Calculated properties

Formula, Symmetry, Case, measured, Method, Result
GeO, "Pmn21, orthorhombic", 300 K, -, r2SCAN+rVV10, phonon thermal conductivity (κph) 13 W/mK; monoisotopic lattice thermal conductivity 14 W/mK; phonon thermal conductivity for a grain size of 100 nm 8.0 W/mK; phonon thermal diffusivity Dph 6.0 mm²/s; heat capacity at constant volume (Cv) 2.23 MJ/(m³ K); anharmonic phonon line width in % of frequency (heat-capacity-weighted average) 2.0
PdGeSe3, "C2/m, monoclinic", 600 K, -, r2SCAN+rVV10, lattice thermal conductivity κL in the a direction 0.54 W/mK; lattice thermal conductivity along the b axis 8.7 W/mK; c-axis lattice thermal conductivity 0.54 W/mK
kermesite (Sb2OS2), P-1, at 300 K, -, r2SCAN+rVV10, lattice thermal conductivity κL in the a direction 1.4 W/mK; lattice thermal conductivity along the b axis 4.3 W/mK; c-axis lattice thermal conductivity 1.1 W/mK
Li2MgGeO4, Pmn21, at 300 K, -, DFT-r2SCAN, lattice thermal conductivity κL in the a direction 25 W/mK; lattice thermal conductivity along the b axis 12 W/mK; c-axis lattice thermal conductivity 20 W/mK
KHC3O2, "P21/c, monoclinic", 300 K, -, DFT-r2SCAN, lattice thermal conductivity κL in the a direction 0.85 W/mK; c-axis lattice thermal conductivity 1.5 W/mK
BaNd2PtO5, "P4/mbm, tetragonal", 600 K, -, DFT-r2SCAN, lattice thermal conductivity κL in the a direction 1.6 W/mK; lattice thermal conductivity along the b axis 1.6 W/mK; c-axis lattice thermal conductivity 2.0 W/mK
Mg2CdTe3, "Cc, monoclinic", 300 K, -, r2SCAN+rVV10, phonon thermal conductivity (κph) 4.5 W/mK; monoisotopic lattice thermal conductivity 4.6 W/mK; phonon thermal conductivity for a grain size of 100 nm 2.0 W/mK; phonon thermal diffusivity Dph 3.8 mm²/s; heat capacity at constant volume (Cv) 1.17 MJ/(m³ K); anharmonic phonon line width in % of frequency (heat-capacity-weighted average) 1.2
La3BeAlS7, "P63, hexagonal", 300 K, -, DFT-r2SCAN, lattice thermal conductivity κL in the a direction 1.9 W/mK; lattice thermal conductivity along the b axis 1.9 W/mK; c-axis lattice thermal conductivity 3.2 W/mK
Ba2ZnS2F2, P-4m2, at 300 K, -, DFT-r2SCAN, phonon thermal conductivity (κph) 3.6 W/mK; monoisotopic lattice thermal conductivity 3.6 W/mK; phonon thermal conductivity for a grain size of 100 nm 2.5 W/mK; phonon thermal diffusivity Dph 2.0 mm²/s; heat capacity at constant volume (Cv) 1.79 MJ/(m³ K); anharmonic phonon line width in % of frequency (heat-capacity-weighted average) 2.4
BiSbTe3, "P21/m, monoclinic", 300 K, "BiSbTe3 (R-3m): thermal conductivity 1 W/(m K) (lattice part, p-type)", r2SCAN+rVV10, phonon thermal conductivity (κph) 0.76 W/mK; monoisotopic lattice thermal conductivity 0.76 W/mK; phonon thermal conductivity for a grain size of 100 nm 0.59 W/mK; phonon thermal diffusivity Dph 0.66 mm²/s; heat capacity at constant volume (Cv) 1.15 MJ/(m³ K); anharmonic phonon line width in % of frequency (heat-capacity-weighted average) 5.4
Cd2Si2As3P, "C2, monoclinic", 300 K, -, DFT-r2SCAN, lattice thermal conductivity κL in the a direction 7.7 W/mK; lattice thermal conductivity along the b axis 8.5 W/mK; c-axis lattice thermal conductivity 9.0 W/mK
Bi2Se2S, R-3m, at 300 K, -, r2SCAN+rVV10, phonon thermal conductivity (κph) 2.3 W/mK; monoisotopic lattice thermal conductivity 2.4 W/mK; phonon thermal conductivity for a grain size of 100 nm 1.6 W/mK; phonon thermal diffusivity Dph 1.6 mm²/s; heat capacity at constant volume (Cv) 1.43 MJ/(m³ K); anharmonic phonon line width in % of frequency (heat-capacity-weighted average) 3.2
usovite-type Ba2CaCuCr2F14, -, 300 K, -, r2SCAN+U, phonon thermal conductivity (κph) 1.2 W/mK; monoisotopic lattice thermal conductivity 1.2 W/mK; phonon thermal conductivity for a grain size of 100 nm 1.1 W/mK; phonon thermal diffusivity Dph 0.48 mm²/s; heat capacity at constant volume (Cv) 2.60 MJ/(m³ K); anharmonic phonon line width in % of frequency (heat-capacity-weighted average) 3.8
CaLaAlO4, "I4mm, tetragonal", 300 K, -, DFT-r2SCAN, lattice thermal conductivity κL in the a direction 7.7 W/mK; lattice thermal conductivity along the b axis 7.7 W/mK; c-axis lattice thermal conductivity 4.9 W/mK
ZnAl2Te2Se2, "C2, monoclinic", 600 K, -, r2SCAN+rVV10, phonon thermal conductivity (κph) 3.3 W/mK; monoisotopic lattice thermal conductivity 3.4 W/mK; phonon thermal conductivity for a grain size of 100 nm 2.2 W/mK; phonon thermal diffusivity Dph 2.2 mm²/s; heat capacity at constant volume (Cv) 1.49 MJ/(m³ K); anharmonic phonon line width in % of frequency (heat-capacity-weighted average) 1.9
Mg3Nb2O8, "C2/m, monoclinic", 600 K, -, DFT-r2SCAN, lattice thermal conductivity κL in the a direction 5.5 W/mK; lattice thermal conductivity along the b axis 5.4 W/mK; c-axis lattice thermal conductivity 5.2 W/mK
Ba3(VO)2(PO4)4, P-1, at 300 K, -, DFT-r2SCAN, lattice thermal conductivity κL in the a direction 1.5 W/mK; lattice thermal conductivity along the b axis 0.90 W/mK; c-axis lattice thermal conductivity 0.87 W/mK
SnO2, "Pbcn, orthorhombic", 600 K, -, DFT-r2SCAN, lattice thermal conductivity κL in the a direction 8.8 W/mK; lattice thermal conductivity along the b axis 10 W/mK; c-axis lattice thermal conductivity 8.1 W/mK
P2TeO7, P-1, at 600 K, -, r2SCAN+rVV10, phonon thermal conductivity (κph) 1.4 W/mK; monoisotopic lattice thermal conductivity 1.4 W/mK; phonon thermal conductivity for a grain size of 100 nm 1.4 W/mK; phonon thermal diffusivity Dph 0.53 mm²/s; heat capacity at constant volume (Cv) 2.73 MJ/(m³ K); anharmonic phonon line width in % of frequency (heat-capacity-weighted average) 6.1
MnCN2, "R-3m, rhombohedral", 600 K, -, DFT-r2SCAN, phonon thermal conductivity (κph) 4.2 W/mK; monoisotopic lattice thermal conductivity 4.2 W/mK; phonon thermal conductivity for a grain size of 100 nm 3.7 W/mK; phonon thermal diffusivity Dph 1.4 mm²/s; heat capacity at constant volume (Cv) 3.06 MJ/(m³ K); anharmonic phonon line width in % of frequency (heat-capacity-weighted average) 8.0
PrB3O6, "C2/c, monoclinic", 300 K, -, DFT-r2SCAN, lattice thermal conductivity κL in the a direction 7.5 W/mK; lattice thermal conductivity along the b axis 3.6 W/mK; c-axis lattice thermal conductivity 4.2 W/mK
orthorhombic Ba2SiO4, -, 300 K, -, DFT-r2SCAN, lattice thermal conductivity κL in the a direction 1.3 W/mK; lattice thermal conductivity along the b axis 1.2 W/mK; c-axis lattice thermal conductivity 0.96 W/mK
Zn2Sn2SbAs3, "C2, monoclinic", 600 K, -, r2SCAN+rVV10, lattice thermal conductivity κL in the a direction 6.0 W/mK; lattice thermal conductivity along the b axis 5.6 W/mK; c-axis lattice thermal conductivity 6.0 W/mK
4H-BaMnO3, "P63/mmc, hexagonal", 300 K, -, r2SCAN+U, lattice thermal conductivity κL in the a direction 6.6 W/mK; lattice thermal conductivity along the b axis 6.6 W/mK; c-axis lattice thermal conductivity 7.1 W/mK
NaCd2Zn2P3, R-3m, at 300 K, -, DFT-r2SCAN, lattice thermal conductivity κL in the a direction 4.1 W/mK; lattice thermal conductivity along the b axis 4.1 W/mK; c-axis lattice thermal conductivity 1.1 W/mK
chalcopyrite CuBS2, -, 300 K, -, DFT-r2SCAN, lattice thermal conductivity κL in the a direction 11 W/mK; lattice thermal conductivity along the b axis 11 W/mK; c-axis lattice thermal conductivity 13 W/mK
CaAl2O4, P21/c, at 600 K, -, DFT-r2SCAN, phonon thermal conductivity (κph) 2.0 W/mK; monoisotopic lattice thermal conductivity 2.0 W/mK; phonon thermal conductivity for a grain size of 100 nm 1.9 W/mK; phonon thermal diffusivity Dph 0.67 mm²/s; heat capacity at constant volume (Cv) 2.96 MJ/(m³ K); anharmonic phonon line width in % of frequency (heat-capacity-weighted average) 4.5
Cs2Mn3Te4, Ibam, at 300 K, -, r2SCAN+rVV10, lattice thermal conductivity κL in the a direction 1.2 W/mK; lattice thermal conductivity along the b axis 1.1 W/mK; c-axis lattice thermal conductivity 0.92 W/mK
W3MoSe2S6, P3m1, at 300 K, -, r2SCAN+rVV10, phonon thermal conductivity (κph) 85 W/mK; monoisotopic lattice thermal conductivity 110 W/mK; phonon thermal conductivity for a grain size of 100 nm 25 W/mK; phonon thermal diffusivity Dph 45 mm²/s; heat capacity at constant volume (Cv) 1.91 MJ/(m³ K); anharmonic phonon line width in % of frequency (heat-capacity-weighted average) 0.17
MgMnMo2N4, "P2/c, monoclinic", 300 K, -, DFT-r2SCAN, phonon thermal conductivity (κph) 27 W/mK; monoisotopic lattice thermal conductivity 30 W/mK; phonon thermal conductivity for a grain size of 100 nm 19 W/mK; phonon thermal diffusivity Dph 9.0 mm²/s; heat capacity at constant volume (Cv) 2.97 MJ/(m³ K); anharmonic phonon line width in % of frequency (heat-capacity-weighted average) 0.56
BaGa2Se4, Cccm, at 600 K, -, r2SCAN+rVV10, phonon thermal conductivity (κph) 1.3 W/mK; monoisotopic lattice thermal conductivity 1.3 W/mK; phonon thermal conductivity for a grain size of 100 nm 1.0 W/mK; phonon thermal diffusivity Dph 0.89 mm²/s; heat capacity at constant volume (Cv) 1.43 MJ/(m³ K); anharmonic phonon line width in % of frequency (heat-capacity-weighted average) 3.4
Ba4MnGa2S6F4, "Cmce, orthorhombic", 300 K, -, DFT-r2SCAN, phonon thermal conductivity (κph) 1.7 W/mK; monoisotopic lattice thermal conductivity 1.7 W/mK; phonon thermal conductivity for a grain size of 100 nm 1.3 W/mK; phonon thermal diffusivity Dph 0.97 mm²/s; heat capacity at constant volume (Cv) 1.76 MJ/(m³ K); anharmonic phonon line width in % of frequency (heat-capacity-weighted average) 5.5